Computed values

[r2SCAN] Ca4Au5Ga3 (Cm): energy above hull = 1 meV/atom, cohesive energy = 3.60 eV/atom, states at Fermi level = 0.41 per eV per atom, unenhanced Sommerfeld coefficient = 11.5 mJ/(mol K²), density = 8.66 g/cm³, formation energy with spin-orbit coupling = -0.785 eV/atom
[r2SCAN] Ti4W2In3C3 (C2/c): energy above hull = 60 meV/atom, cohesive energy = 5.94 eV/atom, states at Fermi level = 0.37 per eV per atom, unenhanced Sommerfeld coefficient = 10.6 mJ/(mol K²), density = 8.88 g/cm³, formation energy with spin-orbit coupling = -0.544 eV/atom
[r2SCAN] TbPtSn (P-62m) (remark: 4f levels left out): energy above hull = 0.0 meV/atom, states at Fermi level = 0.29 per eV per atom, unenhanced Sommerfeld coefficient = 2.04 mJ/(mol K²), density = 12.06 g/cm³, formation energy with spin-orbit coupling = -1.181 eV/atom
[r2SCAN] Ti4Co2Ge5 (Ibam): energy above hull = 95 meV/atom, cohesive energy = 4.79 eV/atom, states at Fermi level = 0.61 per eV per atom, unenhanced Sommerfeld coefficient = 15.8 mJ/(mol K²), density = 6.99 g/cm³
[r2SCAN] CaAu6In (Amm2): energy above hull = 70 meV/atom, cohesive energy = 3.47 eV/atom, states at Fermi level = 0.33 per eV per atom, unenhanced Sommerfeld coefficient = 6.16 mJ/(mol K²), density = 14.38 g/cm³, formation energy with spin-orbit coupling = -0.334 eV/atom
[r2SCAN] MgPtAg2 (P4/mmm): energy above hull = 108 meV/atom, cohesive energy = 3.63 eV/atom, states at Fermi level = 0.24 per eV per atom, unenhanced Sommerfeld coefficient = 2.24 mJ/(mol K²), density = 11.03 g/cm³, formation energy with spin-orbit coupling = -0.328 eV/atom
[r2SCAN] Nb4MoSb4 (I4/m): energy above hull = 11 meV/atom, cohesive energy = 4.92 eV/atom, states at Fermi level = 0.43 per eV per atom, unenhanced Sommerfeld coefficient = 9.09 mJ/(mol K²), density = 8.29 g/cm³, formation energy with spin-orbit coupling = -0.305 eV/atom
[r2SCAN] La3Mg4Ge4 (Immm): energy above hull = 34 meV/atom, cohesive energy = 3.78 eV/atom, states at Fermi level = 0.29 per eV per atom, unenhanced Sommerfeld coefficient = 7.5 mJ/(mol K²), density = 5.07 g/cm³
[r2SCAN] La6Mg5Al (Cmmm): energy above hull = 10 meV/atom, cohesive energy = 3.15 eV/atom, states at Fermi level = 0.98 per eV per atom, unenhanced Sommerfeld coefficient = 27.6 mJ/(mol K²), density = 4.42 g/cm³
[r2SCAN] TiAuGa2 (P4/mmm): energy above hull = 0.0 meV/atom, cohesive energy = 3.87 eV/atom, states at Fermi level = 0.46 per eV per atom, unenhanced Sommerfeld coefficient = 4.32 mJ/(mol K²), density = 10.04 g/cm³, formation energy with spin-orbit coupling = -0.438 eV/atom
[r2SCAN] CuSnP2 (I-42d): energy above hull = 85 meV/atom, cohesive energy = 3.53 eV/atom, states at Fermi level = 0.55 per eV per atom, unenhanced Sommerfeld coefficient = 5.16 mJ/(mol K²), density = 4.82 g/cm³, formation energy with spin-orbit coupling = -0.051 eV/atom
[r2SCAN+rVV10] HfZrBiSb (P-3m1): energy above hull = 72 meV/atom, cohesive energy = 5.01 eV/atom, states at Fermi level = 0.35 per eV per atom, unenhanced Sommerfeld coefficient = 3.32 mJ/(mol K²), density = 9.92 g/cm³, formation energy with spin-orbit coupling = -0.502 eV/atom
[r2SCAN] Sc2WMn5B2 (P4/mbm): energy above hull = 107 meV/atom, cohesive energy = 4.67 eV/atom, states at Fermi level = 0.49 per eV per atom, unenhanced Sommerfeld coefficient = 11.5 mJ/(mol K²), density = 7.37 g/cm³, formation energy with spin-orbit coupling = -0.210 eV/atom
[r2SCAN] Zr4Fe3Rh (Pmmm): energy above hull = 89 meV/atom, cohesive energy = 5.52 eV/atom, states at Fermi level = 0.77 per eV per atom, unenhanced Sommerfeld coefficient = 14.56 mJ/(mol K²), density = 7.83 g/cm³
[r2SCAN] Ag2AuZn4 (Cmmm): energy above hull = 60 meV/atom, cohesive energy = 2.21 eV/atom, states at Fermi level = 0.25 per eV per atom, unenhanced Sommerfeld coefficient = 4.13 mJ/(mol K²), density = 9.63 g/cm³, formation energy with spin-orbit coupling = -0.067 eV/atom
[r2SCAN] Ba2Rh2Sn2N (C2/m): energy above hull = 27 meV/atom, cohesive energy = 4.41 eV/atom, states at Fermi level = 0.57 per eV per atom, unenhanced Sommerfeld coefficient = 9.45 mJ/(mol K²), density = 6.77 g/cm³, formation energy with spin-orbit coupling = -0.654 eV/atom
[r2SCAN] Ni2Pt3 (R-3m): energy above hull = 0.0 meV/atom, cohesive energy = 5.40 eV/atom, states at Fermi level = 0.47 per eV per atom, unenhanced Sommerfeld coefficient = 5.50 mJ/(mol K²), density = 16.85 g/cm³, formation energy with spin-orbit coupling = -0.113 eV/atom
[r2SCAN+U] HgPu2F7 (P-1): energy above hull = 145 meV/atom, states at Fermi level = 0.76 per eV per atom, unenhanced Sommerfeld coefficient = 17.9 mJ/(mol K²), density = 7.06 g/cm³, states at Fermi level with spin-orbit coupling = 0.78 per eV per atom
[r2SCAN] BaRhIrCu (R3m): energy above hull = 36 meV/atom, cohesive energy = 4.80 eV/atom, states at Fermi level = 0.63 per eV per atom, unenhanced Sommerfeld coefficient = 5.92 mJ/(mol K²), density = 9.08 g/cm³, formation energy with spin-orbit coupling = -0.175 eV/atom
[r2SCAN] ScFe6Ga6 (Immm): energy above hull = 0.0 meV/atom, cohesive energy = 4.05 eV/atom, states at Fermi level = 0.40 per eV per atom, unenhanced Sommerfeld coefficient = 12.3 mJ/(mol K²), density = 7.37 g/cm³
[r2SCAN] Fe3Ir3Si2 (R3m): energy above hull = 79 meV/atom, cohesive energy = 5.96 eV/atom, states at Fermi level = 0.49 per eV per atom, unenhanced Sommerfeld coefficient = 9.12 mJ/(mol K²), density = 12.99 g/cm³, formation energy with spin-orbit coupling = -0.355 eV/atom
[r2SCAN] MgIrAsO6 (P-31c): energy above hull = 69 meV/atom, cohesive energy = 4.69 eV/atom, states at Fermi level = 0.12 per eV per atom, unenhanced Sommerfeld coefficient = 2.43 mJ/(mol K²), density = 6.79 g/cm³, formation energy with spin-orbit coupling = -1.513 eV/atom
[r2SCAN] Am2(CN2)3 (C2/m): energy above hull = 0.0 meV/atom, cohesive energy = 5.77 eV/atom, states at Fermi level = 0.11 per eV per atom, unenhanced Sommerfeld coefficient = 3.0 mJ/(mol K²), density = 6.62 g/cm³, formation energy with spin-orbit coupling = -0.691 eV/atom
[r2SCAN] HfZr3Au2 (P4mm): energy above hull = 1 meV/atom, cohesive energy = 5.50 eV/atom, states at Fermi level = 0.40 per eV per atom, unenhanced Sommerfeld coefficient = 5.70 mJ/(mol K²), density = 11.18 g/cm³, formation energy with spin-orbit coupling = -0.476 eV/atom
[r2SCAN] CaYNi2Si4 (Amm2): energy above hull = 0.0 meV/atom, cohesive energy = 5.02 eV/atom, states at Fermi level = 0.33 per eV per atom, unenhanced Sommerfeld coefficient = 6.24 mJ/(mol K²), density = 4.54 g/cm³
[r2SCAN+U] Ag3CuRh2O6 (C2/m): energy above hull = 0.0 meV/atom, states at Fermi level = 0.20 per eV per atom, unenhanced Sommerfeld coefficient = 5.5 mJ/(mol K²), density = 7.67 g/cm³
[r2SCAN] ZrIrIn (Pnma): energy above hull = 24 meV/atom, cohesive energy = 5.78 eV/atom, states at Fermi level = 0.48 per eV per atom, unenhanced Sommerfeld coefficient = 3.42 mJ/(mol K²), density = 11.19 g/cm³, formation energy with spin-orbit coupling = -0.702 eV/atom
[r2SCAN] Sr3Au2In4 (C2/m): energy above hull = 14 meV/atom, cohesive energy = 3.11 eV/atom, states at Fermi level = 0.46 per eV per atom, unenhanced Sommerfeld coefficient = 9.81 mJ/(mol K²), density = 7.35 g/cm³, formation energy with spin-orbit coupling = -0.695 eV/atom
[r2SCAN] YNiP (P63/mmc): energy above hull = 0.0 meV/atom, cohesive energy = 5.39 eV/atom, states at Fermi level = 0.47 per eV per atom, unenhanced Sommerfeld coefficient = 3.33 mJ/(mol K²), density = 5.87 g/cm³
[r2SCAN] SmRhBi (Pnma) (remark: 4f levels left out): energy above hull = 18 meV/atom, states at Fermi level = 0.55 per eV per atom, unenhanced Sommerfeld coefficient = 3.93 mJ/(mol K²), density = 11.06 g/cm³, formation energy with spin-orbit coupling = -0.799 eV/atom
[r2SCAN] Dy4CrGa12 (Im-3m): energy above hull = 19 meV/atom, states at Fermi level = 0.31 per eV per atom, unenhanced Sommerfeld coefficient = 12.2 mJ/(mol K²), density = 8.07 g/cm³, net moment without 4f moments = 3.13 μB per formula unit
[r2SCAN] Cu2AuAl (I-4m2): energy above hull = 7 meV/atom, cohesive energy = 3.94 eV/atom, states at Fermi level = 0.31 per eV per atom, unenhanced Sommerfeld coefficient = 2.92 mJ/(mol K²), density = 10.7 g/cm³, formation energy with spin-orbit coupling = -0.255 eV/atom